DFT results

[r2SCAN] Ce2MgNi2 (P4/mbm): free-carrier plasma frequency = 2.68 eV, Fermi velocity vF (rms) = 2.09 ×10⁵ m/s, electrical resistivity times electron MFP = 16.8 ×10⁻¹⁶ Ω m², smallest principal plasma frequency = 2.67 eV, max. plasma freq. = 2.70 eV, ρλ product along the best axis = 16.7 ×10⁻¹⁶ Ω m²
[r2SCAN] Mo₄Co₃ (P6/mmm): free-carrier plasma frequency = 4.27 eV, Fermi velocity vF (rms) = 3.69 ×10⁵ m/s, electrical resistivity times electron MFP = 10.8 ×10⁻¹⁶ Ω m², smallest principal plasma frequency = 4.00 eV, max. plasma freq. = 4.76 eV, ρλ product along the best axis = 8.62 ×10⁻¹⁶ Ω m²
[r2SCAN] ScZnGa4 (Immm): free-carrier plasma frequency = 6.30 eV, Fermi velocity vF (rms) = 9.75 ×10⁵ m/s, electrical resistivity times electron MFP = 12.8 ×10⁻¹⁶ Ω m², smallest principal plasma frequency = 5.82 eV, max. plasma freq. = 7.09 eV, ρλ product along the best axis = 10.9 ×10⁻¹⁶ Ω m²
[r2SCAN] ScRhCuSn (F-43m): free-carrier plasma frequency = 4.59 eV, Fermi velocity vF (rms) = 5.23 ×10⁵ m/s, electrical resistivity times electron MFP = 12.6 ×10⁻¹⁶ Ω m²
[r2SCAN+U] FeRhO₄ (P2₁/c): free-carrier plasma frequency = 1.55 eV, Fermi velocity vF (rms) = 1.85 ×10⁵ m/s, electrical resistivity times electron MFP = 41.0 ×10⁻¹⁶ Ω m², smallest principal plasma frequency = 1.29 eV, max. plasma freq. = 1.89 eV, ρλ product along the best axis = 30.4 ×10⁻¹⁶ Ω m²
[r2SCAN] Ni₃Rh₄ (Immm): free-carrier plasma frequency = 5.31 eV, Fermi velocity vF (rms) = 3.46 ×10⁵ m/s, electrical resistivity times electron MFP = 6.87 ×10⁻¹⁶ Ω m², smallest principal plasma frequency = 4.37 eV, max. plasma freq. = 6.41 eV, ρλ product along the best axis = 4.89 ×10⁻¹⁶ Ω m²
[r2SCAN] Mg₂Rh₄Zn₃ (C2/m): free-carrier plasma frequency = 4.09 eV, Fermi velocity vF (rms) = 4.48 ×10⁵ m/s, electrical resistivity times electron MFP = 15.1 ×10⁻¹⁶ Ω m², smallest principal plasma frequency = 3.54 eV, max. plasma freq. = 4.62 eV, ρλ product along the best axis = 12.9 ×10⁻¹⁶ Ω m²
[r2SCAN] ScNiSi₃ (Cmmm): free-carrier plasma frequency = 4.13 eV, Fermi velocity vF (rms) = 6.27 ×10⁵ m/s, electrical resistivity times electron MFP = 19.4 ×10⁻¹⁶ Ω m², smallest principal plasma frequency = 2.61 eV, max. plasma freq. = 4.75 eV, ρλ product along the best axis = 15.1 ×10⁻¹⁶ Ω m²
[r2SCAN] LaY₃Cu₄ (P4/mmm): free-carrier plasma frequency = 4.70 eV, Fermi velocity vF (rms) = 5.57 ×10⁵ m/s, electrical resistivity times electron MFP = 12.7 ×10⁻¹⁶ Ω m², smallest principal plasma frequency = 4.69 eV, max. plasma freq. = 4.71 eV, ρλ product along the best axis = 12.6 ×10⁻¹⁶ Ω m²
[r2SCAN] Ni₉Se₈ (Fm3̄m): free-carrier plasma frequency = 2.81 eV, Fermi velocity vF (rms) = 2.76 ×10⁵ m/s, electrical resistivity times electron MFP = 18.5 ×10⁻¹⁶ Ω m², transport spin polarization = 42 %
[r2SCAN] TlNiUS₃ (Cmcm): free-carrier plasma frequency = 1.42 eV, Fermi velocity vF (rms) = 2.65 ×10⁵ m/s, electrical resistivity times electron MFP = 65.4 ×10⁻¹⁶ Ω m², smallest principal plasma frequency = 0.27 eV, max. plasma freq. = 2.33 eV, ρλ product along the best axis = 24.2 ×10⁻¹⁶ Ω m²
[r2SCAN] LaMg2AuGa (I4mm): free-carrier plasma frequency = 4.40 eV, Fermi velocity vF (rms) = 5.23 ×10⁵ m/s, electrical resistivity times electron MFP = 14.8 ×10⁻¹⁶ Ω m², smallest principal plasma frequency = 4.28 eV, max. plasma freq. = 4.62 eV, ρλ product along the best axis = 14.3 ×10⁻¹⁶ Ω m²
[r2SCAN+U] AgCuPdF₆ (P4₂nm): free-carrier plasma frequency = 1.31 eV, Fermi velocity vF (rms) = 2.06 ×10⁵ m/s, electrical resistivity times electron MFP = 61.7 ×10⁻¹⁶ Ω m², smallest principal plasma frequency = 0.53 eV, max. plasma freq. = 1.56 eV, ρλ product along the best axis = 43.7 ×10⁻¹⁶ Ω m²
[r2SCAN] Sc₂Rh₅GeSi₂ (P4/mbm): free-carrier plasma frequency = 4.04 eV, Fermi velocity vF (rms) = 4.91 ×10⁵ m/s, electrical resistivity times electron MFP = 16.5 ×10⁻¹⁶ Ω m², smallest principal plasma frequency = 2.22 eV, max. plasma freq. = 6.25 eV, ρλ product along the best axis = 7.39 ×10⁻¹⁶ Ω m²
[r2SCAN] HfMnSi (P4/nmm): free-carrier plasma frequency = 2.99 eV, Fermi velocity vF (rms) = 3.21 ×10⁵ m/s, electrical resistivity times electron MFP = 18.8 ×10⁻¹⁶ Ω m², smallest principal plasma frequency = 1.85 eV, max. plasma freq. = 3.42 eV, ρλ product along the best axis = 14.6 ×10⁻¹⁶ Ω m²
[r2SCAN+rVV10] NbPtSe₄ (Cm): free-carrier plasma frequency = 2.13 eV, Fermi velocity vF (rms) = 2.46 ×10⁵ m/s, electrical resistivity times electron MFP = 28.4 ×10⁻¹⁶ Ω m², smallest principal plasma frequency = 1.07 eV, max. plasma freq. = 2.72 eV, ρλ product along the best axis = 18.5 ×10⁻¹⁶ Ω m²